Formula & Symmetry & Theory & Result & experiment \\
\hline
TlAu$_{3}$Se$_{2}$ & #11 & r2SCAN+rVV10 & density 10.18 g/cm³; cohesive energy 3.35 eV/atom & - \\
LiRhIn2 & Fm-3m & r2SCAN+rVV10 & density 8.46 g/cm³; energy above competing phases -26 meV/atom; cohesive energy 3.68 eV/atom; states at Fermi level 0.34 per eV per atom & - \\
Mn2ZnP2 & P-4m2 & r2SCAN meta-GGA & density 4.37 g/cm³; energy above competing phases 16 meV/atom; cohesive energy 3.39 eV/atom & - \\
Cd$_{2}$SnBi$_{3}$ & #12 & r2SCAN meta-GGA & density 7.17 g/cm³; energy above competing phases 73 meV/atom; cohesive energy 1.97 eV/atom; states at Fermi level 0.23 per eV per atom & - \\
Nb$_{3}$C$_{2}$N & #193 & r2SCAN meta-GGA & density 7.97 g/cm³; energy above competing phases 67 meV/atom; cohesive energy 7.36 eV/atom; states at Fermi level 0.48 per eV per atom & - \\
magnesium diselenite & #60 & r2SCAN+rVV10 & density 4.14 g/cm³; energy above competing phases -36 meV/atom; cohesive energy 4.15 eV/atom & - \\
alpha-zirconium nitride iodide & #59 & r2SCAN+rVV10 & density 5.30 g/cm³; energy above competing phases -130 meV/atom; cohesive energy 5.74 eV/atom & density = 5.31 g/cm³ (FeOCl type, X-ray density, X-ray powder diffraction) \\
Hf$_{3}$(BO$_{3}$)$_{4}$ & #148 & DFT (PBE) & density 5.21 g/cm³; energy above competing phases 111 meV/atom; cohesive energy 7.08 eV/atom & - \\
CuCr2O4(SO4)2 & P21/c & r2SCAN meta-GGA & density 3.67 g/cm³; energy above competing phases 80 meV/atom; cohesive energy 4.45 eV/atom & - \\
IrSCl & #59 & r2SCAN+rVV10 & density 7.28 g/cm³; energy above competing phases 17 meV/atom; cohesive energy 4.61 eV/atom & - \\
Tl2PbBr4 & Pbam & r2SCAN+rVV10 & density 6.24 g/cm³; cohesive energy 2.95 eV/atom & - \\
TmOs$_{3}$B$_{2}$ & #191 & r2SCAN meta-GGA & density 16.03 g/cm³; energy above competing phases 72 meV/atom; states at Fermi level 0.46 per eV per atom & - \\
In3PTe2 & R3m & r2SCAN meta-GGA & density 5.22 g/cm³; energy above competing phases 26 meV/atom; cohesive energy 2.94 eV/atom & - \\
zinc carbodiimide & #15 & r2SCAN meta-GGA & density 3.46 g/cm³; cohesive energy 4.77 eV/atom & - \\
Na$_{5}$Au$_{12}$ & #119 & r2SCAN meta-GGA & density 11.48 g/cm³; energy above competing phases 26 meV/atom; cohesive energy 3.05 eV/atom; states at Fermi level 0.26 per eV per atom & - \\
SrHf$_{3}$C$_{2}$N$_{2}$ & #166 & r2SCAN meta-GGA & density 10.49 g/cm³; energy above competing phases 31 meV/atom; cohesive energy 7.03 eV/atom; states at Fermi level 0.10 per eV per atom & - \\
ordered Sn$_{0.25}$Ge$_{0.25}$Si$_{0.5}$ & #122 & r2SCAN meta-GGA & density 4.26 g/cm³; energy above competing phases 100 meV/atom & - \\
NaYTc$_{2}$O$_{6}$ & #11 & r2SCAN meta-GGA & density 5.86 g/cm³; energy above competing phases -4 meV/atom; cohesive energy 5.78 eV/atom & - \\
CsRuO3 & P6_3/mmc, #194 & r2SCAN+rVV10 & density 5.37 g/cm³; energy above competing phases 6 meV/atom; cohesive energy 4.64 eV/atom & - \\
Li$_{2}$MgIr & #216 & r2SCAN meta-GGA & density 6.55 g/cm³; cohesive energy 3.14 eV/atom; states at Fermi level 0.32 per eV per atom & - \\
stannous chlorofluoride & #62 & r2SCAN meta-GGA & density 4.10 g/cm³; energy above competing phases -9 meV/atom; cohesive energy 3.61 eV/atom & - \\
HfAuAl & #160 & r2SCAN meta-GGA & density 11.57 g/cm³; cohesive energy 5.04 eV/atom; states at Fermi level 0.12 per eV per atom & - \\
PbNiF$_{8}$ & #2 & DFT (PBE) & density 4.58 g/cm³; energy above competing phases -14 meV/atom; cohesive energy 3.28 eV/atom & - \\
anhydrous magnesium sulfate & #141 & r2SCAN meta-GGA & density 3.27 g/cm³; energy above competing phases 73 meV/atom; cohesive energy 4.72 eV/atom & MgSO4 (orthorhombic): density = 2.908 g/cm³ (calculated from X-ray cell); MgSO4 (phase not stated): cohesive energy = 2708.1 kJ/mol (298.15 K, atomisation enthalpy at 298 K) \\